Calculated properties

At the r²SCAN level, La2Pt4SbAs3 [P-4m2] shows an energy above hull (E_hull) of 116 meV/atom, an atomization energy per atom of 5.15 eV atom⁻¹, a D(E_F) of 0.29 per eV per atom, an unrenormalized Sommerfeld coefficient γ_0 of 6.7 mJ/(mol K²), a mass density of 11.28 g/cm³ and an E_form (SOC) of -0.950 eV atom⁻¹.

At the r²SCAN level, Mn2Pd3CuIn2 [R3m] shows an energy above hull (E_hull) of 33 meV/atom, an atomization energy per atom of 3.86 eV atom⁻¹, a D(E_F) of 0.33 per eV per atom, an unrenormalized Sommerfeld coefficient γ_0 of 6.24 mJ/(mol K²) and a mass density of 9.42 g/cm³.

At the r²SCAN level, NbFeNi4 [F-43m] shows an energy above hull (E_hull) of 97 meV/atom, an atomization energy per atom of 5.08 eV atom⁻¹, a D(E_F) of 1.23 per eV per atom, an unrenormalized Sommerfeld coefficient γ_0 of 17.40 mJ/(mol K²) and a mass density of 8.89 g/cm³.

At the r²SCAN level, LaMgPd2Ga2 [P-3m1] shows an energy above hull (E_hull) of 24 meV/atom, an atomization energy per atom of 4.04 eV atom⁻¹, a D(E_F) of 0.47 per eV per atom, an unrenormalized Sommerfeld coefficient γ_0 of 6.60 mJ/(mol K²) and a mass density of 7.23 g/cm³.

At the r²SCAN level, Ca12MgZn5 [Immm] shows an energy above hull (E_hull) of 15 meV/atom, an atomization energy per atom of 2.03 eV atom⁻¹, a D(E_F) of 0.98 per eV per atom, an unrenormalized Sommerfeld coefficient γ_0 of 41.6 mJ/(mol K²) and a mass density of 2.39 g/cm³.

According to r²SCAN, CaRhAs [I41md] has an energy above hull (E_hull) of 29 meV/atom, an atomization energy per atom of 4.44 eV atom⁻¹, a D(E_F) of 0.51 per eV per atom, an unrenormalized Sommerfeld coefficient γ_0 of 3.63 mJ/(mol K²) and a mass density of 5.78 g/cm³.

According to r²SCAN, CuInTiSe2S [Cmcm] has an energy above hull (E_hull) of 100 meV/atom, an atomization energy per atom of 4.01 eV atom⁻¹, a D(E_F) of 0.05 per eV per atom, an unrenormalized Sommerfeld coefficient γ_0 of 0.78 mJ/(mol K²) and a mass density of 5.61 g/cm³.

According to r²SCAN+rVV10, NH4ReCl6 [C2/c] has an energy above hull (E_hull) of 1 meV/atom, an atomization energy per atom of 3.31 eV atom⁻¹, a D(E_F) of 0.32 per eV per atom, an unrenormalized Sommerfeld coefficient γ_0 of 9.0 mJ/(mol K²), a mass density of 3.43 g/cm³ and an E_form (SOC) of -0.808 eV atom⁻¹.

At the r²SCAN level, CaAu4Ge [Pmma] shows an energy above hull (E_hull) of 79 meV/atom, an atomization energy per atom of 3.64 eV atom⁻¹, a D(E_F) of 0.34 per eV per atom, an unrenormalized Sommerfeld coefficient γ_0 of 4.86 mJ/(mol K²), a mass density of 12.45 g/cm³ and an E_form (SOC) of -0.360 eV atom⁻¹.

At the r²SCAN level, ScMgZrZn [P4mm] shows an energy above hull (E_hull) of 55 meV/atom, an atomization energy per atom of 3.39 eV atom⁻¹, a D(E_F) of 0.51 per eV per atom, an unrenormalized Sommerfeld coefficient γ_0 of 4.80 mJ/(mol K²) and a mass density of 4.57 g/cm³.

According to r²SCAN, CaMg5In6 [Immm] has an energy above hull (E_hull) of 42 meV/atom, an atomization energy per atom of 2.29 eV atom⁻¹, a D(E_F) of 0.39 per eV per atom, an unrenormalized Sommerfeld coefficient γ_0 of 11.0 mJ/(mol K²) and a mass density of 4.99 g/cm³.

At the r²SCAN+rVV10 level, La5PtTe4 [I4/mmm] shows an energy above hull (E_hull) of 45 meV/atom, an atomization energy per atom of 5.41 eV atom⁻¹, a D(E_F) of 0.75 per eV per atom, an unrenormalized Sommerfeld coefficient γ_0 of 17.6 mJ/(mol K²), a mass density of 7.13 g/cm³ and an E_form (SOC) of -1.668 eV atom⁻¹.

According to r²SCAN, MgZrZn [P4mm] has an energy above hull (E_hull) of 43 meV/atom, an atomization energy per atom of 3.13 eV atom⁻¹, a D(E_F) of 0.54 per eV per atom, an unrenormalized Sommerfeld coefficient γ_0 of 3.81 mJ/(mol K²) and a mass density of 5.15 g/cm³.

At the r²SCAN level, Ca2YIn9 [P4/mmm] shows an energy above hull (E_hull) of 23 meV/atom, an atomization energy per atom of 2.94 eV atom⁻¹, a D(E_F) of 0.43 per eV per atom, an unrenormalized Sommerfeld coefficient γ_0 of 12.2 mJ/(mol K²) and a mass density of 6.59 g/cm³.

At the r²SCAN level, Cu3Au4Ga2 [C2/m] shows an energy above hull (E_hull) of 45 meV/atom, an atomization energy per atom of 3.53 eV atom⁻¹, a D(E_F) of 0.29 per eV per atom, an unrenormalized Sommerfeld coefficient γ_0 of 6.12 mJ/(mol K²), a mass density of 13.74 g/cm³ and an E_form (SOC) of -0.091 eV atom⁻¹.

At the r²SCAN level, Pd2CuAl3 [P-3m1] shows an energy above hull (E_hull) of 15 meV/atom, an atomization energy per atom of 4.50 eV atom⁻¹, a D(E_F) of 0.21 per eV per atom, an unrenormalized Sommerfeld coefficient γ_0 of 2.94 mJ/(mol K²) and a mass density of 7.17 g/cm³.

According to r²SCAN, Y3Al4Sn2 [C2/m] has an energy above hull (E_hull) of 83 meV/atom, an atomization energy per atom of 4.21 eV atom⁻¹, a D(E_F) of 0.34 per eV per atom, an unrenormalized Sommerfeld coefficient γ_0 of 7.11 mJ/(mol K²), a mass density of 4.86 g/cm³ and an E_form (SOC) of -0.519 eV atom⁻¹.

At the r²SCAN level, La2NiSn3 [Pmm2] shows an energy above hull (E_hull) of 82 meV/atom, an atomization energy per atom of 4.41 eV atom⁻¹, a D(E_F) of 0.44 per eV per atom, an unrenormalized Sommerfeld coefficient γ_0 of 6.24 mJ/(mol K²), a mass density of 7.06 g/cm³ and an E_form (SOC) of -0.693 eV atom⁻¹.

According to r²SCAN, Rh3Zn2Ge [P-3m1] has an energy above hull (E_hull) of 0.0 meV/atom, an atomization energy per atom of 4.43 eV atom⁻¹, a D(E_F) of 0.22 per eV per atom, an unrenormalized Sommerfeld coefficient γ_0 of 3.12 mJ/(mol K²) and a mass density of 10.62 g/cm³.

According to r²SCAN, Pt6GaSn [P4/mmm] has an energy above hull (E_hull) of 3 meV/atom, an atomization energy per atom of 5.46 eV atom⁻¹, a D(E_F) of 0.48 per eV per atom, an unrenormalized Sommerfeld coefficient γ_0 of 8.96 mJ/(mol K²), a mass density of 18.07 g/cm³ and an E_form (SOC) of -0.399 eV atom⁻¹.

According to r²SCAN, ZrTi3Ru2 [P4/mmm] has an energy above hull (E_hull) of 43 meV/atom, an atomization energy per atom of 5.92 eV atom⁻¹, a D(E_F) of 0.63 per eV per atom, an unrenormalized Sommerfeld coefficient γ_0 of 8.88 mJ/(mol K²) and a mass density of 7.48 g/cm³.

At the r²SCAN level, FeCo4Ga5 [P4/mmm] shows an energy above hull (E_hull) of 75 meV/atom, an atomization energy per atom of 3.92 eV atom⁻¹, a D(E_F) of 0.23 per eV per atom, an unrenormalized Sommerfeld coefficient γ_0 of 5.3 mJ/(mol K²) and a mass density of 8.93 g/cm³.

At the r²SCAN level, CaGaSi [I41md] shows an energy above hull (E_hull) of 24 meV/atom, an atomization energy per atom of 3.71 eV atom⁻¹, a D(E_F) of 0.35 per eV per atom, an unrenormalized Sommerfeld coefficient γ_0 of 2.46 mJ/(mol K²) and a mass density of 3.61 g/cm³. When CaGaSi (phase not stated) is measured, the Sommerfeld coefficient is 3.9 mJ/(mol K²).

According to r²SCAN+rVV10, La3Te [Pnma] has an energy above hull (E_hull) of 26 meV/atom, an atomization energy per atom of 4.70 eV atom⁻¹, a D(E_F) of 1.15 per eV per atom, an unrenormalized Sommerfeld coefficient γ_0 of 10.88 mJ/(mol K²), a mass density of 6.73 g/cm³ and an E_form (SOC) of -0.898 eV atom⁻¹.

According to r²SCAN+U, Na2Ni3O6 [P-1] has an energy above hull (E_hull) of 21 meV/atom, a D(E_F) of 0.27 per eV per atom, an unrenormalized Sommerfeld coefficient γ_0 of 6.9 mJ/(mol K²) and a mass density of 4.61 g/cm³.

At the r²SCAN level, La2ZnAl3 [Fmmm] shows an energy above hull (E_hull) of 37 meV/atom, an atomization energy per atom of 3.83 eV atom⁻¹, a D(E_F) of 0.63 per eV per atom, an unrenormalized Sommerfeld coefficient γ_0 of 8.88 mJ/(mol K²) and a mass density of 4.80 g/cm³.

According to r²SCAN, Co2Al2Si [P-3m1] has an energy above hull (E_hull) of 31 meV/atom, an atomization energy per atom of 4.71 eV atom⁻¹, a D(E_F) of 0.59 per eV per atom, an unrenormalized Sommerfeld coefficient γ_0 of 6.95 mJ/(mol K²) and a mass density of 5.24 g/cm³.

According to r²SCAN, Mg2RhIrSn4 [Amm2] has an energy above hull (E_hull) of 7 meV/atom, an atomization energy per atom of 4.00 eV atom⁻¹, a D(E_F) of 0.30 per eV per atom, an unrenormalized Sommerfeld coefficient γ_0 of 5.60 mJ/(mol K²), a mass density of 8.34 g/cm³ and an E_form (SOC) of -0.365 eV atom⁻¹.

At the r²SCAN level, HfCo4B [P6/mmm] shows an energy above hull (E_hull) of 127 meV/atom, an atomization energy per atom of 5.47 eV atom⁻¹, a D(E_F) of 0.96 per eV per atom, an unrenormalized Sommerfeld coefficient γ_0 of 13.62 mJ/(mol K²), a mass density of 10.33 g/cm³ and an E_form (SOC) of -0.226 eV atom⁻¹.

At the r²SCAN level, TiNi2Zn3 [Fd-3m] shows an energy above hull (E_hull) of 57 meV/atom, an atomization energy per atom of 3.33 eV atom⁻¹, a D(E_F) of 0.37 per eV per atom, an unrenormalized Sommerfeld coefficient γ_0 of 5.28 mJ/(mol K²) and a mass density of 7.45 g/cm³.

At the r²SCAN level, Pt2AuTe3 [P-3m1] shows an energy above hull (E_hull) of 64 meV/atom, an atomization energy per atom of 3.89 eV atom⁻¹, a D(E_F) of 0.36 per eV per atom, an unrenormalized Sommerfeld coefficient γ_0 of 5.04 mJ/(mol K²), a mass density of 11.33 g/cm³ and an E_form (SOC) of -0.255 eV atom⁻¹.

According to r²SCAN, Zr2VMnGe2 [P-4m2] has an energy above hull (E_hull) of 15 meV/atom, an atomization energy per atom of 5.22 eV atom⁻¹, a D(E_F) of 0.32 per eV per atom, an unrenormalized Sommerfeld coefficient γ_0 of 4.62 mJ/(mol K²) and a mass density of 6.99 g/cm³.